Y-Pd-Al compound YPd2Al (space group P63/mmc, hexagonal), under +1.12% shear between [11-20] and [1-100]; HSE06; min. optical phonon freq. at Γ (imag. as negative) 73.25 1/cm
cadmium arsenide (CdAs2) (space group I4122, tetragonal); r²SCAN + SOC (remark: The undoped crystal's own electrons and holes change the coefficient by 10 μV/K or more up to 10¹⁸ per cm³ at 600 K and up to 10¹⁹ at 900 K, and the second set's often at heavier doping and lower temperature too. Those values, of which some even have their sign reversed, hang on the gap, and on giving electrons and holes the same relaxation time. r2SCAN usually makes a gap too narrow. HSE06 gives these bands a gap of 0.93 eV); σ_aa/τ at zero doping and T = 300 K 3.1e-06 ×10¹⁸ per Ω m s; σ_aa/τ at zero doping and T = 600 K 0.0066 ×10¹⁸ per Ω m s; σ_aa/τ at zero doping and T = 900 K 0.12 ×10¹⁸ per Ω m s; σ_c/τ (undoped, 300 K) 1.1e-05 ×10¹⁸ per Ω m s; σ_c/τ (undoped, 600 K) 0.020 ×10¹⁸ per Ω m s; σ_c/τ (undoped, 900 K) 0.31 ×10¹⁸ per Ω m s
cubic Y2O3 (space group Ia-3, cubic), Y vacancy paired with a Ge dopant on an Y site; r2SCAN (remark: the host may rearrange around Ge_Y–v_Y(+1); the host may rearrange around Ge_Y–v_Y(0)); metastable (+1/0) charge transition level above the VBM 1.01 eV
Zr(NH3)F4 (space group P-1); r²SCAN+rVV10; avg. Bader charge (Zr) 2.87 e; avg. Bader charge (N) -1.20 e; avg. Bader charge (H) 0.44 e; avg. Bader charge (F) -0.75 e
magnesium chromium vanadium oxide (Mg6CrVO8) (space group P4/mmm, tetragonal); r²SCAN+U; E_f -2.72 eV/atom
cubic Dy2O3, Dy self-interstitial; r²SCAN with HSE06 band edges (remark: 4f levels left out); (+3/+2) charge transition level above the VBM 3.91 eV; (+3/+2) charge transition level below the CBM 1.57 eV; (+2/+1) charge transition level above the VBM 4.56 eV; (+2/+1) charge transition level below the CBM 0.92 eV; (+1/0) charge transition level above the VBM 4.64 eV; donor ionization energy (+1/0) 0.84 eV
Hf-Ta-Al compound Hf2TaAl (space group P4/mmm, tetragonal); HSE06; computed band-gap energy 0.00 eV
NaLiCO3 (space group P1, triclinic); r2SCAN; convex hull distance ΔE_hull 0.0 meV atom⁻¹; atomisation energy per atom 5.09 eV/atom; ρ 2.33 g/cm^3
FePS (space group P21/c); r2SCAN; computed band-gap energy 0.67 eV [measured: band gap = 0.25 eV (arsenopyrite type, ceramic, thermal gap, from data above 500 K, resistivity versus temperature)]
AgCu2Zn4 (space group I4/mmm); PET-OMAD-S (machine-learned potential); shear modulus (VRH average) 27.75 GPa; Young's modulus (Voigt–Reuss–Hill average) 76.71 GPa; elastic modulus C11 144.1 GPa; elastic modulus C12 127.0 GPa; elastic modulus C13 59.18 GPa; elastic modulus C33 199.2 GPa
Fe-Co-Al compound Fe14CoAl (space group Cmmm, orthorhombic), (201)-oriented surface; r2SCAN; E_surf 2.58 J/m^2
silver cadmium aluminum selenide (AgCd2AlSe4) (space group I-42m, tetragonal), (001)-oriented surface, half a layer of Cd termination above 2 Se, from the bulk band edges; HSE06; E_vac − E_VBM 6.04 eV
ordered Mg0.25Zn0.75Se0.5Te0.5 (space group Pm, monoclinic); BEEF-vdW; harmonic mean of the directional hole effective masses 0.230 m₀
TaSb3O8 (space group P-1, triclinic); r²SCAN+rVV10; computed band-gap energy 2.77 eV
Mg-Ir compound MgIr3 (space group Imm2, orthorhombic), under 6 GPa pressure; r2SCAN; longest center-to-vertex distance in the Ir coordination polyhedron 2.789 Å; volume change -2.092 %
NiMnS4 (space group Imma); r2SCAN; ω_p 0.62 eV; √⟨v_F²⟩ 1.76 ×10⁵ m/s; resistivity–mean free path product (ρλ) 239 ×10⁻¹⁶ Ω m²; smallest principal plasma frequency 0.58 eV; highest plasma frequency ω_p in any direction 0.64 eV; ρλ along the most favorable axis 216 ×10⁻¹⁶ Ω m²